DFT results

r2SCAN with spin–orbit coupling gives holes in β-NaVO3 (Pnma) (remark: The holes are so heavy that they may hop rather than move in bands, which the calculation assumes) a S at carrier concentration 1e+18 cm⁻³ and T = 300 K of 835 μV K⁻¹, a S at carrier concentration 1e+19 cm⁻³ and T = 300 K of 637 μV K⁻¹, a S at carrier concentration 1e+20 cm⁻³ and T = 300 K of 439 μV K⁻¹ and a S at carrier concentration 1e+21 cm⁻³ and T = 300 K of 246 μV K⁻¹.
HSE06 with spin–orbit coupling predicts that electrons in Cu2ZnGeTe2S2 (C2) has a S at carrier concentration 1e+18 cm⁻³ and T = 300 K of -382 μV K⁻¹, a S at carrier concentration 1e+19 cm⁻³ and T = 300 K of -206 μV K⁻¹, a S at carrier concentration 1e+20 cm⁻³ and T = 300 K of -74 μV K⁻¹ and a S at carrier concentration 1e+21 cm⁻³ and T = 300 K of -21 μV K⁻¹.
HSE06 with spin–orbit coupling gives electrons in CaTiF6 (Fm-3m) (remark: The electrons are so heavy that they may hop rather than move in bands, which the calculation assumes) a S at carrier concentration 1e+18 cm⁻³ and T = 300 K of -831 μV K⁻¹, a S at carrier concentration 1e+19 cm⁻³ and T = 300 K of -633 μV K⁻¹, a S at carrier concentration 1e+20 cm⁻³ and T = 300 K of -434 μV K⁻¹ and a S at carrier concentration 1e+21 cm⁻³ and T = 300 K of -236 μV K⁻¹.
r2SCAN with spin–orbit coupling gives electrons in CsK2Sb (Fm-3m) a S at carrier concentration 1e+18 cm⁻³ and T = 300 K of -472 μV K⁻¹, a S at carrier concentration 1e+19 cm⁻³ and T = 300 K of -278 μV K⁻¹, a S at carrier concentration 1e+20 cm⁻³ and T = 300 K of -112 μV K⁻¹ and a S at carrier concentration 1e+21 cm⁻³ and T = 300 K of -29 μV K⁻¹.
HSE06 with spin–orbit coupling predicts that holes in SnF4 (I4/mmm) has a S at carrier concentration 1e+18 cm⁻³ and T = 300 K of 774 μV K⁻¹, a S at carrier concentration 1e+19 cm⁻³ and T = 300 K of 576 μV K⁻¹, a S at carrier concentration 1e+20 cm⁻³ and T = 300 K of 379 μV K⁻¹ and a S at carrier concentration 1e+21 cm⁻³ and T = 300 K of 196 μV K⁻¹.
r2SCAN with spin–orbit coupling predicts that holes in Ba2TeO5 (C2/c) (remark: The holes are so heavy that they may hop rather than move in bands, which the calculation assumes) has a S at carrier concentration 1e+18 cm⁻³ and T = 300 K of 741 μV K⁻¹, a S at carrier concentration 1e+19 cm⁻³ and T = 300 K of 543 μV K⁻¹, a S at carrier concentration 1e+20 cm⁻³ and T = 300 K of 348 μV K⁻¹ and a S at carrier concentration 1e+21 cm⁻³ and T = 300 K of 173 μV K⁻¹.
HSE06 with spin–orbit coupling predicts that electrons in cubic perovskite AgNbO3 has a S at carrier concentration 1e+18 cm⁻³ and T = 300 K of -580 μV K⁻¹, a S at carrier concentration 1e+19 cm⁻³ and T = 300 K of -383 μV K⁻¹, a S at carrier concentration 1e+20 cm⁻³ and T = 300 K of -198 μV K⁻¹ and a S at carrier concentration 1e+21 cm⁻³ and T = 300 K of -62 μV K⁻¹.
r2SCAN with spin–orbit coupling gives electrons in Ca3P2 (C2/m) a S at carrier concentration 1e+18 cm⁻³ and T = 300 K of -668 μV K⁻¹, a S at carrier concentration 1e+19 cm⁻³ and T = 300 K of -470 μV K⁻¹, a S at carrier concentration 1e+20 cm⁻³ and T = 300 K of -275 μV K⁻¹ and a S at carrier concentration 1e+21 cm⁻³ and T = 300 K of -99 μV K⁻¹.
HSE06 with spin–orbit coupling predicts that holes in CaGa2P2 (P6_3/mmc) has a S at carrier concentration 1e+18 cm⁻³ and T = 300 K of 312 μV K⁻¹, a S at carrier concentration 1e+19 cm⁻³ and T = 300 K of 136 μV K⁻¹ and a S at carrier concentration 1e+20 cm⁻³ and T = 300 K of 38 μV K⁻¹.
HSE06 with spin–orbit coupling gives electrons in Ti3O5(OH)2 (C2/m) a S at carrier concentration 1e+18 cm⁻³ and T = 300 K of -684 μV K⁻¹, a S at carrier concentration 1e+19 cm⁻³ and T = 300 K of -485 μV K⁻¹, a S at carrier concentration 1e+20 cm⁻³ and T = 300 K of -285 μV K⁻¹ and a S at carrier concentration 1e+21 cm⁻³ and T = 300 K of -80 μV K⁻¹.
HSE06 with spin–orbit coupling predicts that electrons in Zn3Al2Se6 (R3) has a S at carrier concentration 1e+18 cm⁻³ and T = 300 K of -272 μV K⁻¹, a S at carrier concentration 1e+19 cm⁻³ and T = 300 K of -105 μV K⁻¹ and a S at carrier concentration 1e+20 cm⁻³ and T = 300 K of -27 μV K⁻¹.
r2SCAN with spin–orbit coupling predicts that electrons in Bi2GeSe4 (R-3m) (remark: The undoped crystal's own electrons and holes change the coefficient by 10 μV/K or more up to 10¹⁹ per cm³ at 600 K and up to 10¹⁹ at 900 K, and the second set's often at heavier doping and lower temperature too. Those values, of which some even have their sign reversed, hang on the gap, and on giving electrons and holes the same relaxation time. r2SCAN usually makes a gap too narrow. HSE06 gives these bands a gap of 0.33 eV) has a S at carrier concentration 1e+18 cm⁻³ and T = 300 K of -273 μV K⁻¹, a S at carrier concentration 1e+19 cm⁻³ and T = 300 K of -120 μV K⁻¹ and a S at carrier concentration 1e+20 cm⁻³ and T = 300 K of -51 μV K⁻¹.
HSE06 with spin–orbit coupling predicts that holes in Ba3Sr2CaTe6 (C2/m) has a S at carrier concentration 1e+18 cm⁻³ and T = 300 K of 455 μV K⁻¹, a S at carrier concentration 1e+19 cm⁻³ and T = 300 K of 264 μV K⁻¹, a S at carrier concentration 1e+20 cm⁻³ and T = 300 K of 105 μV K⁻¹ and a S at carrier concentration 1e+21 cm⁻³ and T = 300 K of 25 μV K⁻¹.
r2SCAN with spin–orbit coupling gives holes in Ba2Y2O5 (C2/m) a S at carrier concentration 1e+18 cm⁻³ and T = 300 K of 612 μV K⁻¹, a S at carrier concentration 1e+19 cm⁻³ and T = 300 K of 414 μV K⁻¹, a S at carrier concentration 1e+20 cm⁻³ and T = 300 K of 223 μV K⁻¹ and a S at carrier concentration 1e+21 cm⁻³ and T = 300 K of 74 μV K⁻¹.
HSE06 with spin–orbit coupling predicts that electrons in AgAlTeS (Cc) has a S at carrier concentration 1e+18 cm⁻³ and T = 300 K of -279 μV K⁻¹, a S at carrier concentration 1e+19 cm⁻³ and T = 300 K of -111 μV K⁻¹ and a S at carrier concentration 1e+20 cm⁻³ and T = 300 K of -29 μV K⁻¹.
r2SCAN with spin–orbit coupling predicts that holes in Pb3Zr2TiO9 (Cm) has a S at carrier concentration 1e+18 cm⁻³ and T = 300 K of 523 μV K⁻¹, a S at carrier concentration 1e+19 cm⁻³ and T = 300 K of 326 μV K⁻¹, a S at carrier concentration 1e+20 cm⁻³ and T = 300 K of 143 μV K⁻¹ and a S at carrier concentration 1e+21 cm⁻³ and T = 300 K of 48 μV K⁻¹.
HSE06 with spin–orbit coupling predicts that holes in ScInTe3 (Cmc2_1) has a S at carrier concentration 1e+18 cm⁻³ and T = 300 K of 358 μV K⁻¹, a S at carrier concentration 1e+19 cm⁻³ and T = 300 K of 176 μV K⁻¹ and a S at carrier concentration 1e+20 cm⁻³ and T = 300 K of 77 μV K⁻¹.
r2SCAN with spin–orbit coupling predicts that holes in CaAl2As2O7 (R32) (remark: The holes are so heavy that they may hop rather than move in bands, which the calculation assumes) has a S at carrier concentration 1e+18 cm⁻³ and T = 300 K of 821 μV K⁻¹, a S at carrier concentration 1e+19 cm⁻³ and T = 300 K of 622 μV K⁻¹, a S at carrier concentration 1e+20 cm⁻³ and T = 300 K of 424 μV K⁻¹ and a S at carrier concentration 1e+21 cm⁻³ and T = 300 K of 227 μV K⁻¹.
HSE06 with spin–orbit coupling predicts that holes in Sr2ZnZrS5 (Cmc2_1) has a S at carrier concentration 1e+18 cm⁻³ and T = 300 K of 485 μV K⁻¹, a S at carrier concentration 1e+19 cm⁻³ and T = 300 K of 292 μV K⁻¹ and a S at carrier concentration 1e+20 cm⁻³ and T = 300 K of 136 μV K⁻¹.
HSE06 with spin–orbit coupling gives holes in In2Sn3S7 (P21/m) a S at carrier concentration 1e+18 cm⁻³ and T = 300 K of 501 μV K⁻¹, a S at carrier concentration 1e+19 cm⁻³ and T = 300 K of 305 μV K⁻¹, a S at carrier concentration 1e+20 cm⁻³ and T = 300 K of 123 μV K⁻¹ and a S at carrier concentration 1e+21 cm⁻³ and T = 300 K of 35 μV K⁻¹.
r2SCAN with spin–orbit coupling predicts that holes in Li3BN2 (P42/mnm) has a S at carrier concentration 1e+18 cm⁻³ and T = 300 K of 687 μV K⁻¹, a S at carrier concentration 1e+19 cm⁻³ and T = 300 K of 489 μV K⁻¹, a S at carrier concentration 1e+20 cm⁻³ and T = 300 K of 291 μV K⁻¹ and a S at carrier concentration 1e+21 cm⁻³ and T = 300 K of 101 μV K⁻¹.
r2SCAN with spin–orbit coupling predicts that holes in BiAlBr6 (P-1) has a S at carrier concentration 1e+18 cm⁻³ and T = 300 K of 652 μV K⁻¹, a S at carrier concentration 1e+19 cm⁻³ and T = 300 K of 454 μV K⁻¹, a S at carrier concentration 1e+20 cm⁻³ and T = 300 K of 261 μV K⁻¹ and a S at carrier concentration 1e+21 cm⁻³ and T = 300 K of 93 μV K⁻¹.
HSE06 with spin–orbit coupling predicts that electrons in Na2SeO4 (Fddd) has a S at carrier concentration 1e+18 cm⁻³ and T = 300 K of -407 μV K⁻¹, a S at carrier concentration 1e+19 cm⁻³ and T = 300 K of -216 μV K⁻¹ and a S at carrier concentration 1e+20 cm⁻³ and T = 300 K of -70 μV K⁻¹.
r2SCAN with spin–orbit coupling gives electrons in Sr2NF (Fd-3m) a S at carrier concentration 1e+18 cm⁻³ and T = 300 K of -377 μV K⁻¹, a S at carrier concentration 1e+19 cm⁻³ and T = 300 K of -189 μV K⁻¹ and a S at carrier concentration 1e+20 cm⁻³ and T = 300 K of -58 μV K⁻¹.
r2SCAN with spin–orbit coupling gives electrons in Sr3MoO6 (C2/m) a S at carrier concentration 1e+18 cm⁻³ and T = 300 K of -539 μV K⁻¹, a S at carrier concentration 1e+19 cm⁻³ and T = 300 K of -344 μV K⁻¹, a S at carrier concentration 1e+20 cm⁻³ and T = 300 K of -170 μV K⁻¹ and a S at carrier concentration 1e+21 cm⁻³ and T = 300 K of -87 μV K⁻¹.
HSE06 with spin–orbit coupling gives holes in Tl3TaSe4 (I-43m) a S at carrier concentration 1e+18 cm⁻³ and T = 300 K of 657 μV K⁻¹, a S at carrier concentration 1e+19 cm⁻³ and T = 300 K of 459 μV K⁻¹, a S at carrier concentration 1e+20 cm⁻³ and T = 300 K of 264 μV K⁻¹ and a S at carrier concentration 1e+21 cm⁻³ and T = 300 K of 95 μV K⁻¹.
r2SCAN with spin–orbit coupling gives electrons in HgIn2S4 (Fd-3m) a S at carrier concentration 1e+18 cm⁻³ and T = 300 K of -197 μV K⁻¹ and a S at carrier concentration 1e+19 cm⁻³ and T = 300 K of -64 μV K⁻¹.
r2SCAN with spin–orbit coupling predicts that electrons in 2H-AgInO2 (remark: The undoped crystal's own electrons and holes change the coefficient by 10 μV/K or more up to 10¹⁹ per cm³ at 900 K, and the second set's often at heavier doping and lower temperature too. Those values hang on the gap, and on giving electrons and holes the same relaxation time. r2SCAN usually makes a gap too narrow. HSE06 gives these bands a gap of 1.64 eV) has a S at carrier concentration 1e+18 cm⁻³ and T = 300 K of -350 μV K⁻¹, a S at carrier concentration 1e+19 cm⁻³ and T = 300 K of -165 μV K⁻¹ and a S at carrier concentration 1e+20 cm⁻³ and T = 300 K of -48 μV K⁻¹.
r2SCAN with spin–orbit coupling gives electrons in Bi2MgTe4 (R-3m) (remark: The undoped crystal's own electrons and holes change the coefficient by 10 μV/K or more up to 10¹⁹ per cm³ at 600 K and up to 10¹⁹ at 900 K, and the second set's often at heavier doping and lower temperature too. Those values hang on the gap, and on giving electrons and holes the same relaxation time. r2SCAN usually makes a gap too narrow. HSE06 gives these bands a gap of 0.32 eV) a S at carrier concentration 1e+18 cm⁻³ and T = 300 K of -320 μV K⁻¹, a S at carrier concentration 1e+19 cm⁻³ and T = 300 K of -154 μV K⁻¹ and a S at carrier concentration 1e+20 cm⁻³ and T = 300 K of -48 μV K⁻¹.
r2SCAN with spin–orbit coupling gives holes in CaYBiSe4 (P2/m) a S at carrier concentration 1e+18 cm⁻³ and T = 300 K of 463 μV K⁻¹, a S at carrier concentration 1e+19 cm⁻³ and T = 300 K of 280 μV K⁻¹, a S at carrier concentration 1e+20 cm⁻³ and T = 300 K of 173 μV K⁻¹ and a S at carrier concentration 1e+21 cm⁻³ and T = 300 K of 83 μV K⁻¹.
HSE06 with spin–orbit coupling gives electrons in Y2Ti2O5S2 (I4/mmm) a S at carrier concentration 1e+18 cm⁻³ and T = 300 K of -562 μV K⁻¹, a S at carrier concentration 1e+19 cm⁻³ and T = 300 K of -365 μV K⁻¹, a S at carrier concentration 1e+20 cm⁻³ and T = 300 K of -173 μV K⁻¹ and a S at carrier concentration 1e+21 cm⁻³ and T = 300 K of -30 μV K⁻¹.
HSE06 with spin–orbit coupling predicts that electrons in α-RbN3 (I4/mcm) has a S at carrier concentration 1e+18 cm⁻³ and T = 300 K of -520 μV K⁻¹, a S at carrier concentration 1e+19 cm⁻³ and T = 300 K of -324 μV K⁻¹, a S at carrier concentration 1e+20 cm⁻³ and T = 300 K of -145 μV K⁻¹ and a S at carrier concentration 1e+21 cm⁻³ and T = 300 K of -62 μV K⁻¹.